Computed values

r2SCAN run on orthorhombic RbTa₃O₆(TeO₃)₂ in Pbcm finished: electrons per atom (filled shells, Rb 4p) = 6.0, band centre from the valence band top (filled shells, Rb 4p) = -8.61 eV, electrons per atom (filled shells, Ta 5d) = 2.3, band centre from the valence band top (filled shells, Ta 5d) = -3.72 eV, electrons per atom (filled shells, Te 5s) = 1.4, band centre from the valence band top (filled shells, Te 5s) = -7.81 eV
r2SCAN run on orthorhombic Mg₅Pd₆Si in Cmmm finished: wavelength (dip in reflectance) = 430 nm, reflectance (dip in reflectance) = 36 %
r2SCAN run on tetragonal CaB₄(001) in P4/mbm, terminated by half a layer of Ca, with B beneath finished: tensile surface stress averaged over directions = 0.9 N/m
r2SCAN run on Mn2Co2Ir2AlSi in P-4m2 finished: electrons per atom (filled shells, Al 3p) = 2.5, band centre from the Fermi level (filled shells, Al 3p) = -4.00 eV, electrons per atom (filled shells, Si 3p) = 3.0, band centre from the Fermi level (filled shells, Si 3p) = -4.85 eV
r²SCAN+U run on trigonal CuMn₂O₆ in P3̄1m finished: electrons per atom (filled shells, Cu 3d) = 9.0, band centre from the Fermi level (filled shells, Cu 3d) = -4.56 eV, electrons per atom (filled shells, Mn 3d) = 4.8, band centre from the Fermi level (filled shells, Mn 3d) = -4.43 eV, electrons per atom (filled shells, O 2p) = 4.8, band centre from the Fermi level (filled shells, O 2p) = -3.48 eV
PET-OMAD-S (machine-learned potential) run on tetragonal ordered Rb₀.₅K₁.₅S in P4̄m2 finished: volume = 34.1 Å³ per atom
r²SCAN+rVV10 run on rhombohedral KNa₂LaBr₆ in R3 finished: volume = 33.5 Å³ per atom
r²SCAN with HSE06 band edges run on orthorhombic Mg₂AsN₃ in Cmc2₁, N vacancy, 8b position, fractional coordinates 0.15, 0.19, 0.41 (remark: further charges may be stable) finished: unpaired electrons (charge +2) = 1, unpaired electrons (charge +1) = 0.00, unpaired electrons (charge 0) = 1
r²SCAN+rVV10 run on monoclinic C₈H₁₂N₂NiO₄S₂ in P2₁ finished: elastic constant (C11) = 42.8 GPa, elastic constant (C12) = 6.7 GPa, elastic constant (C13) = 13.5 GPa, elastic constant (C22) = 33.7 GPa, elastic constant (C23) = 2.8 GPa, elastic constant (C33) = 29.5 GPa
r2SCAN run on rhombohedral PdAg₂Sn₄ in R3̄m finished: density = 8.131 g/cm³, mean distance to the nearest neighbour = 2.784 Å, lattice constant a = 4.393 Å, lattice constant c = 29.21 Å, mean distance from the Ag site to its 8 nearest neighbours = 2.908 Å
r2SCAN run on MoMnGaC in P-6m2 finished: bulk modulus = 149 GPa
r2SCAN run on orthorhombic CuAl₂Si₂O₇F₂ in Pnma finished: nearest neighbours (Si–O) = 1.63 Å, nearest neighbours (Al–F) = 1.81 Å, nearest neighbours (Cu–O) = 1.94 Å
r2SCAN run on orthorhombic SrV₃In₅ in Ibca finished: net moment = 0.02 μB per atom
r²SCANh run on Mg3MoN4 in Pmn21 (remark: without LO-TO splitting) finished: top optical phonon = 901 cm⁻¹
HSE06 run on monoclinic NaMnICl₂ in P2₁/m finished: theoretical least direct gap = 4.40 eV, theoretical band gap with spin-orbit coupling = 4.24 eV
r²SCAN+rVV10 run on CuAl(101̄)/Ta₃N₅(001) (remark: this method failed a lab check: work of separation) finished: work of separation = 2.45 J/m²
r2SCAN run on YAu2Zn2 in I4/mmm finished: states at the Fermi level = 0.42 per eV per atom
r2SCAN run on cubic Tb₃Ni₆Al₂ in Im3̄m finished: states at the Fermi level = 0.59 per eV per atom
r2SCAN run on MnRu5 in P-62m finished: mean Bader charge (Mn) = 0.67 e, mean Bader charge (Ru) = -0.13 e
r2SCAN run on InAl5As3P3 in P3m1 finished: lowest optical phonon at the zone centre (negative if imaginary) = 40.71 cm⁻¹
r2SCAN run on tetragonal YCoRuSi₂ in I4̄m2 finished: field gradient Vzz (Ru) = 0.97 ×10²¹ V/m², field gradient's asymmetry (Ru) = 0.00, quadrupole coupling size (Ru) = 10.8 MHz, highest NQR line (Ru) = 3.25 MHz, field gradient Vzz (Si) = -2.12 ×10²¹ V/m², field gradient's asymmetry (Si) = 0.93
r2SCAN run on trigonal Ba₃PdSn₂O₉ in P3̄m1 finished: isochoric specific heat at 298 K = 0.348 J/(g K)
rVV10 run on Mg3CuAl3Si2 in P-62m finished: volume = 17.2 Å³ per atom
r²SCAN+U run on α-Ni₂P₂O₇ finished: vibrational free energy (50 K) = 93 meV/atom, vibrational free energy (100 K) = 92 meV/atom, vibrational free energy (200 K) = 85 meV/atom, vibrational free energy (298 K) = 72 meV/atom, vibrational free energy (600 K) = 1 meV/atom, vibrational free energy (1000 K) = -144 meV/atom
PET-OMat-S (machine-learned potential) run on AgBC4N4 in P-43m, at 6 GPa finished: volume = 17.2 Å³ per atom
r2SCAN run on tetragonal Ba₂AmZrO₆ in P4/mmm finished: volume = 15.9 Å³ per atom
PBEsol run on monoclinic Sn₂Ge₂SeSTe₂ in Pm finished: median energy of the optical transitions = 1.579 eV
r2SCAN run on monoclinic K₂(HCO₃)F·H₂O in P2₁/m finished: field gradient Vzz (K) = -1.42 ×10²¹ V/m², field gradient's asymmetry (K) = 0.43, quadrupole coupling size (K) = 2.07 MHz, highest NQR line (K) = 1.07 MHz, field gradient Vzz (C) = 2.72 ×10²¹ V/m², field gradient's asymmetry (C) = 0.93
r²SCAN, at 300 K with vibrations run on MgCo2O4 in R3m finished: volume at 300 K with vibrations by r2SCAN = 9.67 Å³ per atom
r2SCAN run on tetragonal Ta₆WFe in I4/mmm finished: states at the Fermi level = 0.71 per eV per atom
r2SCAN run on cubic V₆RhGe in Pm3̄ finished: volume = 13.3 Å³ per atom
r2SCAN run on hexagonal ZrAuAl in P6₃mc (remark: metallic, and in good metals electrons carry most of the heat) finished: electronic thermal conductivity by Wiedemann Franz at 300 K (PBEsol) = 18 W/(m K), bulk over shear modulus = 1.72, longitudinal sound speed = 4.90 km/s, transverse sound speed = 2.81 km/s, mean sound speed = 3.12 km/s, Debye temperature = 349 K, minimum lattice thermal conductivity = 0.83 W/(m K)